{"compound": "monoclinic F2O2TlV", "space_group": "P2_1, #4", "method": "PBE0", "magnetic moment per formula unit [μB]": 0.00}
{"compound": "rhombohedral NaP3Zn4", "space_group": "R-3m, #166", "method": "r2SCAN", "net moment per formula unit [μB]": 0.00}